Simulation summary

According to r2SCAN+rVV10, monoclinic C$_7$H$_{16}$NPSi (P2$_1$/m, #11) has a shortest H–C bond length of 1.09 Å, a shortest N–C bond length of 1.30 Å, a shortest C–P bond length of 1.57 Å and a shortest N–Si bond length of 1.79 Å.

According to r²SCAN, monoclinic Ga$_2$AuMg$_8$ (C2/m, #12) has a DOS at E$_F$ of 0.32 per eV per atom.

At the r²SCAN level, tetragonal Mg$_3$Ca$_2$ (P4/mmm, #123) shows a G of 14.1 GPa, a modulus of elasticity in tension of 36.3 GPa, a lateral contraction ratio ν of 0.28, a crystal density of 1.72 g/cc, an inverse volume compressibility of 28.0 GPa and an elastic anisotropy index Aᵁ of 4.5.

According to r²SCAN, B on Ge's site next to P on Ge's site in zinc-blende SiGe (F-43m) (an ordered alloy) has an E$_{rel}$ (lowest found at r = 5.55 Å, q = 0, zero at the nearest pair) of 0.04 eV.

According to r²SCAN, tetragonal GdLaLi$_2$F$_8$ (I-4, #82) has an absolute VBM↑–VBM↓ separation of 0.27 eV.

At the r²SCAN level, tetragonal ZnRu$_5$Zr$_2$Si$_2$ (P4/mbm, #127) shows a heat of formation of -0.64 eV per atom.

At the HSE12s level, a (311)-oriented cubic Bi$_3$Ba surface (Pm-3m, #221) (7.6-Å-thick slab) shows a work function φ of 3.57 eV.

At the r²SCAN level, hexagonal Ni$_2$ZrSrAs$_2$ (P6$_3$/mmc, #194) shows an average imaginary part of the interband relative permittivity (800–2500 nm) of 17.